crystal, symmetry, method, remark, result
SrGaGe, P63/mmc, r2SCAN, -, conventional cell volume 298.7 Å³; number of atoms in the cell 12
B2 MnPd, -, MACE-MPA-0 (machine-learned potential), not the ground state, cell volume V (2 atoms) 30.39 Å³
cesium rubidium calcium phosphide CsRbCa2P2, P4mm, MS0, -, unit-cell volume (6 atoms) 206.6 Å³
yttrium ruthenium iridium silicide YRuIrSi2, I-4m2, PBEsol, -, conventional cell volume (10 atoms) 161.9 Å³
Cu2TiAl, P63/mmc, r2SCAN, -, unit cell volume 110.8 Å³; number of formula units Z 2
SnSbAsO6, P312, PBEsol, -, unit cell volume (9 atoms) 120.1 Å³
La4GeP2Se, P2/m, r²SCAN+rVV10, -, unit cell volume 227.8 Å³; number of atoms in the cell 8; volume per atom 28.48 Å³
Sc2MnRuCo4C2, I4/mmm, PET-OMat-S (machine-learned potential), -, conventional cell volume (20 atoms) 232.5 Å³
ZrTaSi, P4/nmm, SCAN, -, volume of the conventional unit cell (6 atoms) 107.8 Å³; volume per atom 17.96 Å³
H2HgNCl, Pmma, HSE06+D3, -, cell volume V 151.2 Å³; number of atoms in the cell 10
Hf4Se2TeS5, Cm, LDA, -, unit cell volume 545.4 Å³; number of formula units Z 2; volume per atom 22.73 Å³
ramsdellite-type TiO2, -, vdW-DF3-opt1, -, volume of the unit cell (Z = 4) 133.9 Å³